Simulation summary

CaTiAu2Ge (No. 119) by DFT-HSE06 -> E_form -0.47 eV per atom
Sc3Ir7Si4 (No. 12) by DFT-r2SCAN -> E_form -1.04 eV per atom
Hf2ZrTiTe8 (No. 12) by HSE06+D3(BJ) (remark: doubtful: it includes the strain energy of another functional's geometry) -> E_form -0.93 eV per atom
NaBC (No. 194) by r2SCAN+rVV10 -> E_form -0.13 eV per atom